First-principles data

Crystal, Space group, Case, Method, Remark, Result
Sn3Ge2Te6, "R-3m, rhombohedral", -, r²SCAN+rVV10, -, absorption cross section per unit volume of a small sphere in water from 400 to 700 nm 8.5 μm²/μm³; absorption cross section per unit volume of a small sphere in water from 700 to 1350 nm 3.1 μm²/μm³
MgO, -, "diffusion of interstitial copper, rock-salt, q=+1", CCSD(T) embedded in RPA+, this method missed its lab check, 3D migration barrier 0.34 eV
Bi3Ca6P, "P21/c, monoclinic", -, r²SCAN+rVV10, -, hull distance 63 meV/atom; crystal binding energy relative to isolated atoms 3.52 eV/atom; calculated density 4.41 g/cm3; E_form (SOC) -1.062 eV/atom
AgZnF5, C2/c, -, r²SCAN, -, electron DOS effective mass 3.5 m0; 300 K effective density of conduction-band states NC 1.6e+20 cm^-3; splitting between the lowest and second-lowest conduction bands 0.20 eV; mh* 1.8 m0; density of states effective mass of holes 3.6 m0; VB effective density of states at room temperature 1.7e+20 cm^-3
Cd2SnGeP4, I-4, "+3.6% biaxial strain in the (100) plane, other dimensions held", MACE-MPA-0+D3(BJ) (machine-learned potential), -, lowest zone-center optical phonon frequency (negative if imaginary) 56.22 cm⁻¹
monoclinic BiSrO3, -, "wavelength: 580, thickness: 600, diameter: 10, bias: 0.5, gap: HSE06, bands: semilocal, shift: -0.07", AMSET (on r²SCAN's bands), with an input set by hand, μe in the photodiode 69.2 cm² V⁻¹ s⁻¹; hole mobility in the photodiode 18.3 cm² V⁻¹ s⁻¹
LiCu3S3, R-3, neutral Cu vacancy, r²SCAN, -, M_tot(with vacancy) − M_tot(pristine) 0.00 μB
MgGeIrO6, "P-31c, trigonal", -, r²SCAN, -, rigidity modulus 77.2 GPa; Young's modulus E 196 GPa; Poisson's ratio 0.27; calculated density 6.70 g/cm3; bulk modulus 130 GPa; elastic anisotropy index Aᵁ 0.56
ZnIn2SnSb4, I-42m, (102) surface, r²SCAN+rVV10, -, valence band maximum below the vacuum level 4.69 eV
Sn2Cu4Zr3, "P-62m, hexagonal", -, r²SCAN, -, rigidity modulus 62.7 GPa; Young's modulus E 161 GPa; Poisson's ratio 0.29; calculated density 7.99 g/cm3; bulk modulus 126 GPa; elastic anisotropy index Aᵁ 0.39
Cu2CoAlO4, P-3m1, -, r²SCAN, -, magnetic moment 0.00 μB per atom
Pd6SrSi6, "Ibam, orthorhombic", -, r²SCAN, -, "CIELAB lightness L* 77; CIELAB a* 0.00; CIELAB b* (+ yellow, − blue) 2; C* value in CIELAB color space 2"
Zr4PtCu3, Pmm2, -, r²SCAN, -, mean net atomic charge of Zr from Bader analysis 1.45 e; mean net atomic charge of Pt from Bader analysis -1.98 e; mean net atomic charge of Cu from Bader analysis -1.27 e
Sn4AsP3, "R-3, rhombohedral", -, r²SCAN+rVV10, -, calculated electronic band gap 0.49 eV
Ti4GeSi, "P4/mcc, tetragonal", -, r²SCAN, -, magnitude of e²qQ/h at the Ge site 55.9 MHz; highest nuclear quadrupole resonance frequency of germanium 9.31 MHz; Vzz(Si) 4.03 ×10²¹ V/m²; (Vxx − Vyy)/Vzz at the Si site 0.00
Fe7Zr2, "C2/m, monoclinic", -, r²SCAN, -, rigidity modulus 64 GPa
Ba3La6CoCu2, P-31m, P-31m order with 33% unlike pairs, HSE, doubtful: it includes the strain energy of another functional's geometry, relative energy vs. the P-31m ordering with 67% heteroatomic pairs 9.363 meV/atom
AuBiO3, "Pbcm, orthorhombic", -, r²SCAN, -, high-frequency dielectric constant ε∞ 7.01; ionic part of the relative permittivity 19.8; optical index n 2.65; optical birefringence 0.480; sub-bandgap reflectance 0.204; electronic polarisability 11.8 Å³ per formula unit
"Co–Hf–Fe glass (69 at.% Co, 17 at.% Hf and 14 at.% Fe)", -, -, r²SCAN, a learned potential made the glass, mass density (ρ) 10.300 g/cm3; mean coordination number (MCN) 12.535; bond length (mean) 2.629 Å; formation energy per atom -0.050 eV/atom
amorphous Zr43Ta37Hf13Si7 oxide, -, -, r²SCAN+rVV10, a learned potential made the glass, specific heat capacity in the harmonic approximation at 100 K 0.145 kJ/(kg K); specific heat capacity in the harmonic approximation at 150 K 0.219 kJ/(kg K); specific heat capacity in the harmonic approximation at 200 K 0.276 kJ/(kg K); specific heat capacity in the harmonic approximation at 250 K 0.319 kJ/(kg K); specific heat capacity in the harmonic approximation at room temperature 0.352 kJ/(kg K); specific heat capacity in the harmonic approximation at 400 K 0.394 kJ/(kg K)
RbPuI4, C2/m, -, HSE, -, calculated smallest direct gap 2.80 eV
Tl8Au, "I4/mmm, tetragonal", (110) facet, GGA-PBEsol, -, vacuum work function 3.77 eV
C4H6N2S2Sn, "Pmmn, orthorhombic", 1 GPa, r²SCAN+rVV10+SOC, -, average electron effective mass 1.00 m0
Cd2Sn2As2BiSb, C2, -1.2% uniaxial strain along [100], GGA-PBEsol, -, E(ε) − E(0) 0.585 meV/atom; uniaxial stress (tension positive) -0.485 GPa
GaNi2P, "P21/c, monoclinic", -, r²SCAN+rVV10, -, calculated electronic band gap 0.00 eV
"CdS0.375Se0.5625Te0.0625/ZnTe0.625Se0.375 heterojunction, (001) orientation, at the in-plane lattice constant of ZnTe", -, -, HSE06 + spin-orbit coupling, -, conduction band discontinuity ΔEc (positive if higher in ZnTe0.625Se0.375) 0.895 eV; valence band discontinuity ΔEv (positive if higher in CdS0.375Se0.5625Te0.0625) -0.628 eV; calculated band gap Eg of CdS0.375Se0.5625Te0.0625 1.43 eV; calculated band gap Eg of ZnTe0.625Se0.375 1.69 eV
FeGeOS, P212121, -, r²SCAN, -, magnitude of e²qQ/h at the S site 11.8 MHz; highest nuclear quadrupole resonance frequency of sulfur 5.99 MHz
VMn2O5, "C2/c, monoclinic", 300 K, r²SCAN+U, -, "phonon thermal conductivity in the a direction inside one 100 nm grain 4.1 W m-1 K-1; b-axis lattice thermal conductivity of a single 100 nm grain 2.7 W m-1 K-1; single-grain lattice thermal conductivity κl (c axis, 100 nm grain) 2.7 W m-1 K-1"
double perovskite InKCs2F6, -, -, r²SCAN, -, Vzz(Cs) 0.00 ×10²¹ V/m²; Vzz(K) 0.00 ×10²¹ V/m²; Vzz(In) 0.00 ×10²¹ V/m²; Vzz(F) 6.49 ×10²¹ V/m²; (Vxx − Vyy)/Vzz at the F site 0.00
Fe3Ge, Pm-3m, -, GGA-PBEsol, -, density of states N(E) averaged over approximately EF ± 0.4 eV 0.933 states/eV per atom; spin polarization near the Fermi level -51.93 %; G_VRH 74.28 GPa; E_Hill 199.4 GPa; elastic constant C11 260.1 GPa; elastic constant C12 186.4 GPa
TiS2, "R-3m, rhombohedral", "sulfur-site oxygen, at the chemical potential limit most favorable to the defect", r²SCAN+rVV10 with HSE06 band edges, -, "E_f(q = 0, EF = E_VBM) 0.46 eV"
GaScTe3, "Pnma, orthorhombic", -, r²SCAN+rVV10, -, average electron effective mass 0.67 m0